Simulation summary

- rhombohedral Ga7S10 (space group R32): r2SCAN (remark: signs depend on the cell's orientation) r11^el 0.53 pm/V, r41^el 0.00 pm/V
- Hf3Mo/a-ZrO2 interface: r²SCAN with HSE06 band edges (remark: a learned potential made the glass; doubtful) hole injection barrier 4.245 eV
- chalcopyrite-type ZnGeP2: perturbation theory (r²SCAN) high-frequency dielectric constant ε_∞ used in the AMSET calculation 10.5
- hexagonal HfMn2 (space group P63/mmc): r2SCAN unscreened Drude plasma frequency ħω_p 1.98 eV, energy of the lowest plasmon mode 7.92 eV, negative of the ratio of the real to the imaginary part of the permittivity at 633 nm 0.02, absorptance averaged over the solar spectrum in the opaque limit 42 %, visible light transmission (VLT) through a 10 nm film 20 %, average imaginary part of the interband relative permittivity (800–2500 nm) 39
- Ru/Ga2AsP(110): r²SCAN with HSE06 band edges (remark: this method failed a lab check: a barrier's change between two contacts on one III–V crystal; this method failed a lab check: a barrier's change between two nitrides or other such compounds on Si or Ge) electron injection barrier 0.89 eV, hole injection barrier 0.92 eV
- trigonal Cu3P2S8 (space group P-3m1): r²SCAN+rVV10 G-modulus 13.6 GPa, Young modulus 33.7 GPa, Poisson's ratio ν 0.24, crystal density 3.11 g cm⁻³, B 21.2 GPa, elastic anisotropy (universal index) 0.41
- monoclinic CrAsTe4 (space group P2/m): r²SCAN+rVV10 occupation n_5s per Te atom 1.9, normalized first moment of the occupied Te 5s projected density of states about E_F -11.05 eV, occupation n_5p per Te atom 4.2, normalized first moment of the occupied Te 5p projected density of states about E_F -2.71 eV
- film of P-3m1 MgCl2(0001) on Pnma PbBr2(100), lattice match 2: r²SCAN+rVV10 with HSE06 band edges barrier height for holes going from MgCl2 to PbBr2 -1.02 eV, barrier height for electrons going from PbBr2 to MgCl2 2.47 eV
- Au3GaBi2 (space group Imm2): r2SCAN real permittivity ε′ at 633 nm -23, imaginary part of the dielectric constant at a wavelength of 633 nm 29
- trigonal NaTi2O3 (space group P-3m1): r2SCAN bulk modulus B 145 GPa
- monoclinic ordered BiTa0.5Nb0.5O4 (space group C2): SevenNet-0 (machine-learned potential) bulk modulus B 122 GPa
- monoclinic SrTi3(BO3)4 (space group C2): r²SCAN+U (remark: without LO-TO splitting) maximum zone-center phonon frequency (no LO-TO splitting) 1337 cm⁻¹
- glassy Ni0.42W0.35B0.15P0.08: r2SCAN (remark: a learned potential made the glass; this method failed its lab check) κ_tot at 100 K 1.83 W m⁻¹ K⁻¹, κ_tot at 150 K 2.60 W m⁻¹ K⁻¹, κ_tot at 200 K 3.34 W m⁻¹ K⁻¹, κ_tot at 250 K 4.07 W m⁻¹ K⁻¹, κ_tot at 400 K 6.25 W m⁻¹ K⁻¹, κ_tot at 500 K 7.74 W m⁻¹ K⁻¹
- tetragonal Mg2ScIn (space group P4/mmm): HSE06 bulk modulus B 55 GPa
- rock-salt PrN (space group Fm-3m): r2SCAN average partial charge on praseodymium by Bader partitioning 1.84 e, average partial charge on nitrogen by Bader partitioning -1.84 e
- I-42d CaGeN2(100) with a P3221 SiO2(10-10) overlayer: r²SCAN+rVV10 shortest distance across the interface 1.69 Å